hybrid DFT (HSE06) gives Ag1 Sc1 Se2 (space group R-3m) a calculated least direct gap of 2.58 eV, a density of 5.83 g/cm³ and an energy above competing phases of 41 meV/atom. In the lab, Ag1 Sc1 Se2 (orthorhombic, AgErSe2 type, P212121) shows a density of 5.33 g/cm³ (X-ray density).

DFT (r2SCAN) gives Na3B2H6(BH4) (space group Pm) a calculated least direct gap of 5.00 eV.

hybrid DFT (HSE06) gives Ge1 I3 Rb1 (space group Pnma) a calculated least direct gap of 2.85 eV.

hybrid DFT (HSE06) gives Au1 Cs5 Sn4 (space group P4/n) a calculated least direct gap of 1.15 eV.

DFT (r2SCAN) predicts that Cl1 F1 Yb1 (space group P4/nmm) has a calculated least direct gap of 0.99 eV.

hybrid DFT (HSE06) predicts that weberite-type Y3TaO7 (space group C222_1) has a calculated least direct gap of 5.43 eV and a calculated band gap with spin-orbit coupling of 5.13 eV.

hybrid DFT (HSE06) gives CoMoO(PO4) (space group C2/c) a calculated least direct gap of 2.05 eV and a density of 4.72 g/cm³.

hybrid DFT (HSE06) gives anti-Ruddlesden-Popper Ca4P2O a calculated least direct gap of 2.29 eV.